At the r2SCAN+rVV10 level, RbAlS2 (#140) shows a magnetic moment of 0.00 μB per formula unit.
At the r2SCAN level, NaCl-type tin monoselenide shows a net magnetisation of 0.00 μB per formula unit.
At the r2SCAN level, Sc2Mn3Ge (#40) shows a net moment per formula unit of 0.00 μB.
At the r2SCAN level, Li3Mn3GeAs2 (P-62m) (remark: the magnetic order is undecided) shows a total spin moment of 0.00 μB/formula unit.
At the r2SCAN level, vanadium(III) fluoride (VF3) (#15) shows a magnetic moment of 0.00 μB/formula unit.
According to vdW-DF-cx, nickel titanium austenite has a net magnetisation per formula unit of 0.00 Bohr magnetons.
At the r2SCAN level, Y3ScO6 (#206) shows a net magnetisation of 0.00 μB per formula unit.
According to r2SCANh, Mg32C15As (#229) has a total magnetic moment of 0.00 μB per formula unit.
At the LDA level, Mn3Co4Si (#139) shows a net magnetic moment of 12.95 μB/formula unit.
According to r2SCAN, KLiGeS2 (#11) has a net moment of 0.00 μB/formula unit.
According to r2SCAN, Co4Ge3As (Pm) has a net magnetic moment of 0.00 μB/formula unit.
At the LDA+U level, Li2FeO3 (#36) shows a total spin moment of 0.00 μB/formula unit.
According to r2SCAN, BaCu6O8 (#65) has a total magnetic moment of 0.00 μB per formula unit.
At the HSE12s level, Mn2SiGe3 (#38) (remark: not the ground state) shows a total magnetic moment of 5.77 μB/formula unit.
According to r2SCAN, Ni5PtZn2 (#115) has a net magnetic moment of 3.10 μB per formula unit.
According to PBE, Ta2VMn3Sn2 (Amm2) (remark: another spin order may be lower) has a total spin moment of 4.71 μB/formula unit.
According to r2SCAN, HgGeSb2 (#122) has a magnetic moment of 0.00 μB per formula unit.
At the r2SCAN+U+rVV10 level, RbNaFe2Cl8 (#12) shows a magnetic moment of 0.00 μB/formula unit.
According to r2SCAN+rVV10, Tl2I3Br (#12) has a net moment per formula unit of 0.00 μB.
According to r2SCAN, HfNb4C4N (#139) has a total magnetic moment of 0.00 μB per formula unit.
At the r2SCAN+U level, layered Li2MnO3 (#12) (remark: the magnetic order is undecided) shows a magnetic moment of 0.00 μB/formula unit.
According to r2SCAN, Fe3Co4Si (#139) has a total magnetic moment of 15.72 μB per formula unit.
According to AM05+SOC, Al2Co3RhNi2 (#69) (remark: another spin order may be lower) has a total magnetic moment of 5.00 μB per formula unit.
According to r2SCAN, hafnia (HfO2) (#137) has a total spin moment of 0.00 μB per formula unit.
At the r2SCAN+rVV10 level, PuOF2 (#194) shows a magnetic moment per formula unit of 4.0 μB.
At the r2SCAN+rVV10 level, orthorhombic germanium(IV) sulfide (#43) shows a net magnetisation of 0.00 μB per formula unit.
At the r2SCAN level, RbY2AsS2 (#164) shows a net magnetisation of 0.00 μB per formula unit.
At the vdW-DF-cx level, As2Se3 (R-3m) shows a total spin moment of 0.00 μB per formula unit.
At the r2SCAN+rVV10 level, AgHoTe2 (#113) (remark: 4f moments left out) shows a magnetic moment of 0.00 μB/formula unit.
According to PBE, CaF2-type uranium dinitride has a magnetic moment per formula unit of 0.00 μB.
At the r2SCAN level, NaCl-type ytterbium monosulfide shows a total spin moment of 0.00 μB/formula unit.
At the PBE+U level, Li5Fe2Cr5O12 (#5) (remark: another spin order may be lower) shows a total magnetic moment of 1.01 μB per formula unit.